Calculated properties

r2SCAN run on CaPdCu4 in P-6m2 finished: conventional cell volume = 91.92 Å³, number of atoms in the cell = 6
SevenNet-0 (machine-learned potential) run on Heusler Co2MnSb finished: conventional cell volume (Z = 4) = 216.9 Å³
r2SCAN run on NbVIr6 in P-6m2 finished: conventional cell volume = 114.6 Å³, number of formula units Z = 1
PET-OMAD-S (machine-learned potential) run on Be3CdCu3S7 in R3m finished: conventional cell volume (hexagonal axes) = 695.9 Å³, number of formula units Z = 3
WC run on half-Heusler IrSbZr finished: conventional cell volume = 250.2 Å³, number of atoms in the cell = 12
r²SCAN+rVV10 run on In2Mg2S5 in P-3m1 finished: conventional cell volume = 200.2 Å³, number of formula units Z = 1
r²SCAN+D3(BJ) run on F8MgO2V2 in C2/m finished: conventional cell volume = 362.1 Å³, number of formula units Z = 2
SG4 run on BaIn5Pt in P4/mmm finished: conventional cell volume = 177.1 Å³, number of formula units Z = 1
SevenNet-l3i5 (machine-learned potential) run on P2VW in P-3m1 finished: conventional cell volume = 55.66 Å³, number of atoms in the cell = 4
PBEsol run on ordered Ba0.5Sr0.5Se0.5Te0.5 in R3m finished: conventional cell volume (hexagonal axes) = 428.4 Å³, number of atoms in the cell = 12
r2SCAN run on Ca2CdS3 in Immm finished: conventional cell volume (Z = 2) = 282.5 Å³
r2SCAN run on BiMo2O8Tl in I222 finished: conventional cell volume (Z = 4) = 805.0 Å³, volume per atom = 16.77 Å³
r²SCAN+D3(BJ) run on ordered ZrSSe0.5Te0.5 in Cm finished: conventional cell volume = 304.6 Å³, number of atoms in the cell = 12
MS-B86bl run on SrPd3Au2 in P6/mmm finished: conventional cell volume (6 atoms) = 117.2 Å³
SevenNet-l3i5 (machine-learned potential) run on Al2O6PbSr in P4/mmm finished: conventional cell volume (Z = 1) = 112.3 Å³
r2SCAN run on N4NbTaZr2 in Pmm2 finished: conventional cell volume = 90.37 Å³, number of formula units Z = 1, volume per atom = 11.30 Å³